| formula | symmetry | system | theory | remark | net spin moment [Bohr magnetons per atom] |
|---|---|---|---|---|---|
| RaSr2Mn2Si4O14 | C2, No. 5 | - | r2SCAN+U | - | 0.35 |
| MnRu2Zn | P4/mmm, No. 123 | - | DFT (r2SCAN) | - | 0.00 |
| CrIr5 (010) | Cmmm, No. 65 | film thickness 5.7 Å | hybrid DFT (HSE06) | - | 0.21 |
| Co2NiAl | Fm-3m, No. 225 | uniaxial strain ε = +1.6% along [111] | DFT (PBEsol) | - | 0.60 |
| Cr7Ga3 | C2/m, No. 12 | uniaxial strain ε = +4.5% along [010] | DFT (PBEsol) | doubtful | 0.27 |
| CaHgO2 | R-3m, No. 166 | - | r2SCANh | - | 0.00 |
| niobium gallium carbide MAX phase | P63/mmc, No. 194 | - | DFT (r2SCAN) | - | 0.00 |
| La2CoSi | P63/mmc, No. 194 | - | DFT (r2SCAN) | - | 0.20 |
| MnGe2 | Fmmm, No. 69 | - | MS0 | - | 0.33 |
| iron phosphate | P6422, No. 181 | - | r2SCAN+U | - | 0.00 |
| Cs3TlU2Se6 | C2/m, No. 12 | - | r2SCAN+rVV10 | - | 0.00 |
| Y4TiF16 | P-1, No. 2 | - | r2SCAN+rVV10 | - | 0.00 |